{"formula": "intermetallic Tc3Pd", "sg": "P63/mmc", "xc": "DFT (r2SCAN)", "unit-cell volume (8 atoms) [Å³]": 114.3, "volume per atom [Å³]": 14.29}
{"formula": "Pb4Se4SnTe", "sg": "R3m", "xc": "GFN1-xTB (tight binding)", "unit-cell volume (hexagonal axes) [Å³]": 777.7, "number of atoms in the cell": 30, "volume per atom [Å³]": 25.92}
{"formula": "stannite-type Cu2SiTe4Zn", "xc": "B3LYP", "unit-cell volume [Å³]": 455.1, "number of atoms in the cell": 16}
{"formula": "iron rhodium silicide (Fe3Rh4Si)", "sg": "I4/mmm", "xc": "DFT (r2SCAN)", "unit-cell volume [Å³]": 210.4, "number of formula units Z": 2}
{"formula": "AsGa3P2", "sg": "Imm2", "xc": "PET-OMAD-S+D3(BJ) (machine-learned potential)", "unit-cell volume (Z = 2) [Å³]": 243.7}
{"formula": "intermetallic MgPd2In", "sg": "P4/mmm", "xc": "DFT (r2SCAN)", "unit-cell volume [Å³]": 66.56, "number of atoms in the cell": 4, "volume per atom [Å³]": 16.64}
{"formula": "potassium indium iodide (KInI3)", "sg": "R3", "xc": "DFT (r2SCAN)", "unit-cell volume (hexagonal axes) [Å³]": 1346, "number of formula units Z": 6}
{"formula": "ZrGe3S2Se6", "sg": "Pm", "xc": "DFT-LDA", "unit-cell volume (Z = 1) [Å³]": 260.2}